Calculated properties

1. orthorhombic perovskite CoTbO3: r2SCAN+rVV10 volume of the unit cell (20 atoms) 203.6 Å³, volume per atom 10.18 Å³
2. YSeF in C2/m: DFT-r2SCAN unit-cell volume (Z = 4) 254.5 Å³
3. S in P42/mnm: vdW-DF-cx (remark: doubtful: the k-mesh, or the interpolation on it, may be too coarse) volume of the conventional unit cell (4 atoms) 87.59 Å³, volume per atom 21.90 Å³
4. CaLiSb in P4/nmm: DFT-r2SCAN unit cell volume 150.2 Å³, number of atoms in the cell 6
5. ilmenite-type TiNiO3: MACE-MPA-0 (machine-learned potential) unit cell volume (hexagonal axes, Z = 6) 313.3 Å³
6. ZnV2Zr3 in P4/mmm: PET-OMAD-S (machine-learned potential) (remark: not the ground state) conventional cell volume 105.9 Å³, number of atoms in the cell 6, volume per atom 17.66 Å³
7. Ga2HgSSe3 in P1: DFT-PBEsol unit cell volume (7 atoms) 173.4 Å³
8. Li2O in Pn-3m: rigid-ion Morse (force field) cell volume (Z = 2) 81.90 Å³
9. Hf5N6 in C2/m: DFT-r2SCAN cell volume V 272.4 Å³, number of atoms in the cell 22
10. Ga2PAs in P3m1: HISS unit-cell volume 254.2 Å³, number of formula units Z 3
11. Fe4MnSr5O10 in Fmmm: r2SCAN+U conventional cell volume 2218 Å³, number of atoms in the cell 160
12. CdSr2I6 in C2/m: vdW-DF3-opt1 cell volume V 740.1 Å³, number of formula units Z 2, volume per atom 41.11 Å³
13. BeSTe4 in I-4: DFT-r2SCAN cell volume 343.2 Å³, number of formula units Z 2
14. Sn2AuFe in P-3m1: DFT-r2SCAN volume of the unit cell 82.72 Å³, number of atoms in the cell 4, volume per atom 20.68 Å³
15. Zr2Ru2C3 in C2/m: PBE0 cell volume V (Z = 2) 174.9 Å³, volume per atom 12.49 Å³
16. delta′-Ti2N: PET-OMat-S (machine-learned potential) unit cell volume 153.3 Å³, number of atoms in the cell 12, volume per atom 12.78 Å³